Simulation summary

crystal  functional  remark  result
Cu(001) on LaAlO3(10−14) (rhombohedral perovskite structure)  r2SCAN+rVV10 with HSE06 band edges  -  n-SBH 1.58 eV
Ta₃AlC₂(0001) [P6₃/mmc] deposited on calcium metaniobate (010) [Pbcn]  r2SCAN+rVV10 with HSE06 band edges  this method failed a lab check: a barrier's change between two metals on one substrate  n-SBH 1.04 eV; p-SBH 4.24 eV
ZrGa₂ on aluminum nitride (0001)  r2SCAN with HSE06 band edges  this method failed its lab check  n-SBH 2.30 eV; p-SBH 3.31 eV
nickel diantimonide (101) [Pnnm] deposited on calcium sulfide (100) [Fm-3m]  r2SCAN+rVV10 with HSE06 band edges  this method failed a lab check: a barrier's change between two metals on one substrate  n-SBH 1.68 eV; p-SBH 1.72 eV